First-principles data

Within r²SCAN+rVV10, NaICl4 (C2/c) is found to have a hole density-of-states effective mass of 11 m0, a valence band effective density of states N_v at room temperature of 9.7e+20 per cm³ and a valence-band separation E_v1 − E_v2 of 0.00 eV.
BrPoSc (Pmmn) was studied in r²SCAN+rVV10, where its hole density-of-states effective mass equals 0.70 m0, its valence band effective density of states N_v at room temperature equals 1.5e+19 per cm³ and its valence-band separation E_v1 − E_v2 equals 0.93 eV.
Mn2O6Pd (C2/m) was studied in r²SCAN+U+rVV10, where its hole density-of-states effective mass equals 3.5 m0, its valence band effective density of states N_v at room temperature equals 1.7e+20 per cm³ and its energy separation to the next valence band of the same spin equals 0.10 eV.
C12H12HoNaO12 (C2221) was studied in r²SCAN+rVV10, where its hole density-of-states effective mass equals 5.5 m0, its valence band effective density of states N_v at room temperature equals 3.3e+20 per cm³ and its valence-band separation E_v1 − E_v2 equals 0.28 eV.
Within r²SCAN+rVV10, AuAlS2 (Ibam) is found to have a hole density-of-states effective mass of 0.40 m0, a valence band effective density of states N_v at room temperature of 6.5e+18 per cm³ and a valence-band separation E_v1 − E_v2 of 2.23 eV.